First-principles data

- Mn3Cr5Fe3Si5 (space group R3m), +1.5% biaxial strain in the (0001) plane: PBEsol (remark: doubtful) maximum local spin moment 2.184 Bohr magnetons, E_strained − E_unstrained 5.832 meV per atom, average in-plane stress (tensile positive) 5.702 GPa
- β-Ga2O3 (space group C2/m), C on O's site next to Li on Ga's site: HSE06 (remark: C_O–Li_Ga(+4) has rearranged away from the named sites) total spin moment for q = +4 0 Bohr magnetons
- IrZnAgF₆ (space group P3̄1c): r2SCAN ratio of bulk to shear moduli (K/G) 3.73, longitudinal elastic wave velocity (vl) 3.46 km/s, shear-wave speed cs 1.54 km/s, mean sound speed 1.73 km/s, ΘD 213 K, minimum lattice thermal conductivity 0.62 W/(m·K)
- Al₃ScCu₄Sr₄N₄ (space group I4mm): PBEsol formation energy -0.52 eV/atom